rhombohedral S by MS2 => calculated minimum vertical gap between the valence and conduction bands 3.07 eV